First-principles data

Compound	Symmetry	Functional	Average frequency of the IR-active modes [1/cm]
monoclinic gadolinium oxide	#12	derived from displacements and Berry phases for the dielectric response (r²SCAN)	120